r2SCAN+rVV10 gives BPS4 [No. 23] a net moment per formula unit of 0.00 μB.

r2SCAN+U predicts that Sr2NiFeO6 [Fm-3m] has a magnetic moment of 4.69 μB/formula unit.

HSEsol predicts that the sodium tantalum selenide Na3TaSe4 [No. 217] has a net moment of 0.00 μB/formula unit.

r2SCAN+rVV10 predicts that the cesium bismuth bromide Cs3BiBr6 [No. 84] has a net moment of 0.00 μB/formula unit.